CdHgTe2 (P3m1), cadmium antisite on the mercury site (Cd_Hg), Δμ at the growth limit of lowest defect ΔHf by r²SCAN+rVV10 with HSE06 band edges -> E_form (EF at midgap) 0.00 eV